Crystal & Space group & Functional & Remark & Mass density [g/cm³] \\
\hline
SrHfVO5 & C2/c & r2SCAN+U & elastically unstable & 5.82 \\